{"formula": "RhNi2Al3", "sg": "P-3m1", "xc": "r²SCAN+rVV10", "formation energy from the elements [eV/atom]": -0.79}
{"formula": "Sc9B", "sg": "P6322", "xc": "r2SCAN meta-GGA", "formation energy from the elements [eV/atom]": -0.03}
{"formula": "Ti6PdAg", "sg": "Pm-3", "xc": "HSE06 hybrid DFT", "remark": "doubtful: it includes the strain energy of another functional's geometry", "formation energy from the elements [eV/atom]": -0.14}
{"formula": "Pt5SSe4Te5", "sg": "P3m1, no. 156", "xc": "HSE06+D3(BJ)", "remark": "doubtful: it includes the strain energy of another functional's geometry", "formation energy from the elements [eV/atom]": -0.44}
{"formula": "thorium beryllium arsenide (ThBeAs2)", "sg": "P21/c, no. 14", "xc": "r2SCAN meta-GGA", "formation energy from the elements [eV/atom]": -0.87}
{"formula": "CaFeSi3", "sg": "I4mm", "xc": "r2SCAN meta-GGA", "formation energy from the elements [eV/atom]": -0.24}
{"formula": "AgAsSe3", "sg": "Cmce", "xc": "r²SCAN+rVV10", "formation energy from the elements [eV/atom]": -0.07}
{"formula": "YRhZn", "sg": "Pnma", "xc": "r2SCAN meta-GGA", "formation energy from the elements [eV/atom]": -0.75}
{"formula": "C7H3Cl2N", "sg": "C2/m, no. 12", "xc": "r²SCAN+rVV10", "formation energy from the elements [eV/atom]": 0.04}
{"formula": "intermetallic RhCo3Al4", "sg": "P4/mmm, no. 123", "xc": "SOGGA", "formation energy from the elements [eV/atom]": -0.72}
{"formula": "C10H18CoN2O8", "sg": "P21/c, no. 14", "xc": "r²SCAN+rVV10", "formation energy from the elements [eV/atom]": -0.52}
{"formula": "silver bismuth fluoride (AgBi2F11)", "sg": "Ibam, no. 72", "xc": "r2SCAN meta-GGA", "formation energy from the elements [eV/atom]": -1.88}
{"formula": "intermetallic Sc4FeIn3", "sg": "P4/mmm, no. 123", "xc": "r2SCAN meta-GGA", "formation energy from the elements [eV/atom]": -0.43}
{"formula": "cesium cobalt oxide (Cs3CoO2)", "sg": "Pnma, no. 62", "xc": "r²SCAN+rVV10", "formation energy from the elements [eV/atom]": -1.23}
{"formula": "La4BiAs2Se", "sg": "P2/m", "xc": "r²SCAN+rVV10", "formation energy from the elements [eV/atom]": -1.82}
{"formula": "K6Bi2SC4O16", "sg": "Fd-3, no. 203", "xc": "TM", "remark": "doubtful: it includes the strain energy of another functional's geometry", "formation energy from the elements [eV/atom]": -1.55}
{"formula": "barium calcium palladium oxide (BaCaPdO4)", "sg": "P2/m, no. 10", "xc": "DFT-LDA", "formation energy from the elements [eV/atom]": -2.12}
{"formula": "BaSBr", "sg": "Immm, no. 71", "xc": "r²SCAN+D4", "remark": "doubtful: it includes the strain energy of another functional's geometry", "formation energy from the elements [eV/atom]": -2.21}
{"formula": "α-Cs2CdI4", "sg": "P21/m, no. 11", "xc": "r²SCAN+rVV10", "formation energy from the elements [eV/atom]": -1.35}
{"formula": "magnesium manganese oxide (Mg2Mn3O8)", "sg": "C2/m, no. 12", "xc": "r²SCAN+U", "formation energy from the elements [eV/atom]": -2.26}
{"formula": "indium aluminum arsenide (In2Al3As5)", "sg": "Imm2, no. 44", "xc": "PET-MAD-S 1.6 (machine-learned potential)", "formation energy from the elements [eV/atom]": -0.51}
{"formula": "tungsten manganese silicide (W2Mn3Si)", "sg": "P63/mmc, no. 194", "xc": "r2SCAN meta-GGA", "formation energy from the elements [eV/atom]": -0.14}
{"formula": "SrAl4O7", "sg": "C2/c", "xc": "r2SCAN meta-GGA", "formation energy from the elements [eV/atom]": -3.32}
{"formula": "yttrium rhodium phosphide (YRh3P)", "sg": "I4mm, no. 107", "xc": "DFT (PBEsol)", "formation energy from the elements [eV/atom]": -0.93}